Zn₄GaAl₃ [R3̄m] | DFT-r2SCAN | unit cell volume (hexagonal axes) 367.9 Å³ | number of formula units Z 3
BaCd₂Sb₂ [P3̄m1] | DFT (LDA) | unit cell volume 151.4 Å³ | number of atoms in the cell 5
Zr3SnO8 [C2/m] | SevenNet-l3i5 (machine-learned potential) | unit cell volume 315.9 Å³ | number of atoms in the cell 24 | volume per atom 13.16 Å³
MgAg2SiS4 [I-4] | DFT (LDA) | unit cell volume (16 atoms) 326.4 Å³ | volume per atom 20.40 Å³
CaScCu2Ga2 [P-3m1] | DFT-r2SCAN | unit cell volume (6 atoms) 110.8 Å³
TiTa2Al9 [C2/m] | SevenNet-0 (machine-learned potential) | unit cell volume 382.9 Å³ | number of atoms in the cell 24 | volume per atom 15.96 Å³
BeInAlS₄ [I4̄] | DFT-HSE06 | unit cell volume (Z = 2) 289.8 Å³ | volume per atom 20.70 Å³
PbTi₂SnSe₆ [P4/mmm] | MACE-MPA-0 (machine-learned potential) | unit cell volume (Z = 1) 244.3 Å³ | volume per atom 24.43 Å³
YCd₃ [Fm3̄m] | DFT-r2SCAN | unit cell volume 362.5 Å³ | number of formula units Z 4
PtPdTe₃S [Cm] | r2SCAN+D3(BJ) | unit cell volume 270.2 Å³ | number of formula units Z 2 | volume per atom 22.52 Å³
rutile tungsten dioxide | DFT-PBE | unit cell volume (Z = 2) 67.87 Å³ | volume per atom 11.31 Å³
LiBrF₆ [R3̄m] | PET-MAD-S 1.6 (machine-learned potential) | unit cell volume (hexagonal axes) 389.1 Å³ | number of atoms in the cell 24 | volume per atom 16.21 Å³
zinc germanate [I4̄2m] | DFT-r2SCAN | unit cell volume (14 atoms) 183.1 Å³
Na4HgP2 [R-3m] | PET-OMAD-S (machine-learned potential) | unit cell volume (hexagonal axes, Z = 3) 544.2 Å³
Ta2MoN3 [P-62m] | DFT-r2SCAN | unit cell volume 67.05 Å³ | number of atoms in the cell 6 | volume per atom 11.17 Å³
Cd4HgSe2Te3 [R3m] | DFT-PBEsol | unit cell volume (hexagonal axes) 953.7 Å³ | number of atoms in the cell 30
FeSiAl [I4mm] | PET-OMat-S (machine-learned potential) | unit cell volume (Z = 2) 73.83 Å³ | volume per atom 12.30 Å³
Cd₂Sn₂AsP₃ [C2] | r2SCAN+rVV10 | unit cell volume 413.6 Å³ | number of formula units Z 2
PbNb₂S₂ [P3̄m1] | DFT-PBE | unit cell volume 107.5 Å³ | number of atoms in the cell 5
Co₅IrNi₂Si₄ [I4̄2m] | DFT-PBEsol | unit cell volume (24 atoms) 293.9 Å³ | volume per atom 12.25 Å³
MgZnO₂ [Cm] | DFT-r2SCAN | unit cell volume 189.1 Å³ | number of formula units Z 4
Mg3CdAs8 [C222] | PET-OMAD-S (machine-learned potential) | unit cell volume 574.5 Å³ | number of formula units Z 2 | volume per atom 23.94 Å³
Ta₃W₆NbMo₂ [Immm] | DFT-PBEsol | unit cell volume 387.2 Å³ | number of formula units Z 2
CoPtNi₂Si₂ [P4mm] | DFT-PBEsol | unit cell volume (6 atoms) 70.73 Å³
TaNbPd [P4/nmm] | DFT-r2SCAN | unit cell volume 101.5 Å³ | number of atoms in the cell 6
alpha-bismuth niobate | DFT-r2SCAN | unit cell volume 335.7 Å³ | number of formula units Z 4 | volume per atom 13.99 Å³
CH₇ClCuN₂O₆ [Pnma] | r2SCAN+rVV10 | unit cell volume (Z = 4) 685.4 Å³
monoclinic lithium carbonate | DFT-r2SCAN | unit cell volume (24 atoms) 232.8 Å³ | volume per atom 9.700 Å³
SnHfSi₂O₈ [Cmm2] | DFT-PBEsol | unit cell volume (24 atoms) 239.7 Å³
C₁₂H₁₉NO₂ [Cc] | r2SCAN+rVV10 | unit cell volume 988.7 Å³ | number of atoms in the cell 136 | volume per atom 7.270 Å³
Cd8S2Te3Se3 [P1] | HISS | unit cell volume (16 atoms) 476.2 Å³
Mo₃C₂H [P6̄m2] | DFT-r2SCAN | unit cell volume 117.6 Å³ | number of atoms in the cell 12